{"formula": "Pb-Bi compound Pb2Bi", "sg": "P63/mmc", "xc": "PET-OMAD-S (machine-learned potential)", "unit cell volume [Å³]": 182.6, "number of atoms in the cell": 6, "volume per atom [Å³]": 30.43}
{"formula": "bismuth nickelate (BiNiO3)", "sg": "R-3c", "xc": "PBEsol", "unit cell volume (hexagonal axes) [Å³]": 325.8, "number of formula units Z": 6, "volume per atom [Å³]": 10.86}
{"formula": "Hf-Ti-Al compound Hf2Ti2Al3", "sg": "P6/mmm", "xc": "r2SCAN", "unit cell volume [Å³]": 123.0, "number of formula units Z": 1, "volume per atom [Å³]": 17.57}
{"formula": "SrBaAsBr", "sg": "R3m", "xc": "HSE06", "unit cell volume (hexagonal axes) [Å³]": 437.0, "number of atoms in the cell": 12, "volume per atom [Å³]": 36.42}
{"formula": "BaCaH4 (barium calcium hydride)", "sg": "P21/c", "xc": "r2SCAN", "unit cell volume [Å³]": 365.5, "number of formula units Z": 4, "volume per atom [Å³]": 15.23}
{"formula": "Al3InP3As", "sg": "P3m1", "xc": "BEEF-vdW", "unit cell volume [Å³]": 183.3, "number of formula units Z": 1}
{"formula": "NbPbP2O8", "sg": "C2/m", "xc": "TM", "unit cell volume (24 atoms) [Å³]": 325.8, "volume per atom [Å³]": 13.58}
{"formula": "LiMgPtSn", "sg": "F-43m", "xc": "MACE-MPA-0 (machine-learned potential)", "unit cell volume (Z = 4) [Å³]": 273.2}
{"formula": "Y-Ni-In compound YNi4In", "sg": "F-43m", "xc": "PET-OMat-S (machine-learned potential)", "unit cell volume (Z = 4) [Å³]": 348.3}
{"formula": "Pd2AsSe", "sg": "P21/c", "xc": "r²SCAN+rVV10", "unit cell volume [Å³]": 286.2, "number of formula units Z": 4}
{"formula": "Al13Ga8Mg2Sr8Li8SiN31", "sg": "P1", "xc": "r2SCAN", "unit cell volume (Z = 1) [Å³]": 850.6, "volume per atom [Å³]": 11.98}
{"formula": "2H-tungsten diselenide", "xc": "r²SCAN+D3(BJ)", "unit cell volume (6 atoms) [Å³]": 123.3}
{"formula": "SnSi4C5", "sg": "R3m", "xc": "GFN1-xTB (tight binding)", "unit cell volume (hexagonal axes, 30 atoms) [Å³]": 349.8, "volume per atom [Å³]": 11.66}
{"formula": "Fe-Cu-Pd-Mn compound Fe6Cu3PdMn2", "sg": "P4/mmm", "xc": "PET-OMat-S (machine-learned potential)", "unit cell volume (12 atoms) [Å³]": 142.8}
{"formula": "Sr2RuNbO6 (strontium ruthenium niobium oxide)", "sg": "I4/m", "xc": "r2SCAN", "unit cell volume (20 atoms) [Å³]": 251.2}
{"formula": "LaAuGe (lanthanum gold germanide)", "sg": "P63mc", "xc": "PBEsol", "unit cell volume (Z = 2) [Å³]": 137.9}